Q: What does r2SCAN+rVV10 give for RbLiOsCl6 in P312?
A: The rubidium electric field gradient (V_zz) is -3.55 ×10²¹ V/m², the asymmetry parameter of the electric field gradient at Rb is 0.00, the Rb quadrupolar coupling constant C_Q (absolute value) is 11.5 MHz, the highest nuclear quadrupole resonance frequency of rubidium is 5.73 MHz and the asymmetry parameter of the electric field gradient at Li is 0.00.

Q: What does r²SCAN give for K3SrAm2O6 in C2/m?
A: The strontium electric field gradient (V_zz) is 9.81 ×10²¹ V/m², the asymmetry parameter of the electric field gradient at Sr is 0.19, the Sr quadrupolar coupling constant C_Q (absolute value) is 72.4 MHz and the highest nuclear quadrupole resonance frequency of strontium is 12.0 MHz.

Task: estimate the r²SCAN result for K2CuRhCl6 in Fm-3m.
Answer: potassium electric field gradient (V_zz) 0.00 ×10²¹ V/m², copper electric field gradient (V_zz) 0.00 ×10²¹ V/m², rhodium electric field gradient (V_zz) 0.00 ×10²¹ V/m², chlorine electric field gradient (V_zz) 21.5 ×10²¹ V/m², asymmetry parameter of the electric field gradient at Cl 0.00 and Cl quadrupolar coupling constant C_Q (absolute value) 42.4 MHz

Q: What does r²SCAN give for SrPt4ZnSb in R-3?
A: The zinc electric field gradient (V_zz) is -8.38 ×10²¹ V/m², the asymmetry parameter of the electric field gradient at Zn is 0.00, the Zn quadrupolar coupling constant C_Q (absolute value) is 24.7 MHz, the highest nuclear quadrupole resonance frequency of zinc is 7.42 MHz, the antimony electric field gradient (V_zz) is -32.7 ×10²¹ V/m² and the asymmetry parameter of the electric field gradient at Sb is 0.00.